Calculated properties

compound; space group; system; method; remark; result
ordered Zn0.625Hg0.375S; P3m1; -; r2SCAN; -; lowest optical phonon at the zone centre (negative if imaginary) 16.34 cm⁻¹
Ca2Pd4SnGe3; P-4m2; -; r2SCAN; -; "mean Bader charge (Ca) 1.45 e; mean Bader charge (Pd) -0.76 e; mean Bader charge (Sn) 0.32 e; mean Bader charge (Ge) -0.05 e"
Mg4As2O; Fd-3m; -; r2SCAN; the magnetic order is undecided; "largest atomic moment 0.12 μB; magnetisation 0.04 T; size of the spin polarisation at Fermi level 42 %; lead of parallel spins over the best other order 1 meV per magnetic atom"
Mg3NiO4; Cmmm; at 300 K; r²SCAN+U; -; "lattice thermal conductivity (a) 33 W/(m K); lattice thermal conductivity (b) 29 W/(m K); lattice thermal conductivity (c) 37 W/(m K)"
MgRuO4; Pnc2; at a temperature of 300 K; r2SCAN; -; "lattice thermal conductivity (a) 7.3 W/(m K); lattice thermal conductivity (b) 9.2 W/(m K); lattice thermal conductivity (c) 12 W/(m K)"
YAuO3; Pbcm; holes; r²SCAN + SOC; -; "Seebeck coefficient at 300 K (doping 1e+18 per cm³) 711 μV/K; Seebeck coefficient at 300 K (doping 1e+19 per cm³) 513 μV/K; Seebeck coefficient at 300 K (doping 1e+20 per cm³) 318 μV/K; Seebeck coefficient at 300 K (doping 1e+21 per cm³) 138 μV/K"
Tl3Cd2NpSe6; C2/m; -; r²SCAN+rVV10; -; "electrons per atom (filled shells, Tl 6s) 1.9; electrons per atom (filled shells, Tl 6p) 1.0; electrons per atom (filled shells, Cd 4d) 10; electrons per atom (filled shells, Np 6d) 2.4"
InAl2F9; P-3c1; -; r2SCAN; -; formation energy -3.50 eV per atom